SnHfSr2O6 in #87
functional: GGA-PBE
unit cell volume: 276.4 Å³
number of atoms in the cell: 20
volume per atom: 13.82 Å³

ordered Cd0.5Hg0.5S in #26
functional: HSE
volume of the unit cell: 205.9 Å³
number of atoms in the cell: 8

CuCrO4 in P-1
functional: r2SCAN+U+rVV10
cell volume V (Z = 4): 273.8 Å³

Ru3V in #221
functional: r2SCAN+SOC
unit cell volume: 53.82 Å³
number of formula units Z: 1

WVZrC2 in #160
functional: GGA-PBEsol
unit cell volume (hexagonal axes, Z = 3): 179.7 Å³
volume per atom: 11.98 Å³

Al2Zr in #191
functional: HISS
cell volume: 53.30 Å³
number of atoms in the cell: 3

ordered Cd0.2Hg0.8S0.2Te0.8 in #44
functional: GGA-PBEsol
unit cell volume (20 atoms): 650.1 Å³

SnCdSeTe in P4mm
functional: GGA-PBE
volume of the unit cell (Z = 1): 114.5 Å³

CoCsC4O4 in #82
functional: r²SCAN
conventional cell volume: 368.2 Å³
number of atoms in the cell: 20

alpha-TeO2
functional: vdW-DF2
unit-cell volume: 198.6 Å³
number of atoms in the cell: 12

wurtzite BN
functional: PBE+D3(BJ)
volume of the unit cell (4 atoms): 23.58 Å³
volume per atom: 5.894 Å³

Ga2Be12Ni3Nb2 in #166
functional: r²SCAN
volume of the conventional unit cell (hexagonal axes): 574.6 Å³
number of formula units Z: 3

ZnBaOSe in #6
functional: r²SCAN
unit cell volume (Z = 4): 361.7 Å³

Sn2BaGe2 in #139
functional: GGA-PBEsol
unit cell volume: 276.2 Å³
number of formula units Z: 2
volume per atom: 27.62 Å³

Ga2Ag2Te3S in #5
functional: r2SCAN+rVV10
volume of the conventional unit cell: 441.8 Å³
number of formula units Z: 2

U2BaTe5 in #140
functional: r2SCAN+rVV10
volume of the conventional unit cell (32 atoms): 1043 Å³